MnN [I4/mmm], S substituting for N, 1 in 16 by BEEF-vdW (remark: doubtful: it includes the strain energy of another functional's geometry) -> substitution energy E_sub 1.28 eV
KRbSiTe2S [C2/m] by r2SCAN+rVV10 -> rubidium 4p occupation number per atom 6.0, normalized first moment of the occupied Rb 4p projected density of states about the VBM -10.82 eV, potassium 3p occupation number per atom 6.0, normalized first moment of the occupied K 3p projected density of states about the VBM -13.64 eV, silicon 3p occupation number per atom 2.3, tellurium 5s occupation number per atom 1.8
non-crystalline TaBaTiOx (Ta:Ba:Ti = 82:12:6) by r2SCAN+rVV10 (remark: a learned potential made the glass) -> density 7.175 g/cm3, E 82.400 GPa, average cation coordination number 5.978, average bond length d_avg 2.111 Å, formation energy per atom -3.102 eV atom⁻¹
TaCuF6 [R-3] by r²SCAN -> cohesive energy per atom with spin-orbit coupling (SOC) 4.99 eV atom⁻¹
FeSc2AlO6 [P31m], (11-22) surface by r2SCAN+U -> surface energy γ 1.60 J/m²
Zr3N2 [Immm], (011) surface by r2SCAN+rVV10 -> surface energy γ 2.33 J/m²
Cu2Co7Y3 [R-3m] by r²SCAN (remark: metallic, and in good metals electrons carry most of the heat) -> bulk/shear modulus ratio 4.50, longitudinal acoustic velocity 4.57 km/s, transverse elastic wave velocity v_t 1.89 km/s, Debye sound velocity v_D 2.14 km/s, θ_D 259 K, minimum lattice contribution to the thermal conductivity 0.77 W/mK
glassy Hf0.74Ta0.18Ge0.08O2.09 by r2SCAN+rVV10 (remark: a learned potential made the glass) -> density 8.67 g/cm3
CuIn2PSe2 [I-4m2] by r2SCAN+rVV10 -> E above hull 12 meV per atom, E_coh per atom 3.53 eV atom⁻¹, density 5.41 g/cm3
RbGaO2 [I-42d] by PBEsol -> elastic stiffness coefficient c13 53.89 GPa, elastic stiffness coefficient c33 66.41 GPa, elastic stiffness coefficient c44 35.19 GPa, ν_VRH 0.314, longitudinal acoustic velocity (polycrystalline average) 4.694 km/s, transverse wave speed c_T in a polycrystalline solid 2.445 km/s
SiO2(101) [I-42d] on top of NiTiO3(0001) by r2SCAN+rVV10 -> shortest nearest-neighbour distance across the interface 1.70 Å
beta-MoB [Cmcm], (100) surface, 6.3 Å film by r2SCAN+SOC (remark: doubtful: it includes the strain energy of another functional's geometry) -> surface energy γ 3.88 J/m²
ZrCaSr3O6 [R-3c], (21-31) surface by r²SCAN -> surface energy γ 1.10 J/m²
GaCuSeS [I2_12_12_1], vacancy on the Se sublattice, in the growth that favours it most by r2SCAN with HSE06 band edges -> defect formation energy at mid-gap 1.76 eV
Zn3Fe2Se6O18 [P2_1/c] by r2SCAN+U -> effective hole mass along a direction tilted 18° from the normal to the a–b plane 2.9 m₀, effective mass of holes at 18° to the a-axis 7.2 m₀, hole eff. mass (b direction) 9.1 m₀
In3IrRh2Mg3 [P-62m] by r²SCAN -> ρλ product along the least favorable axis 19.1 ×10⁻¹⁶ Ω m²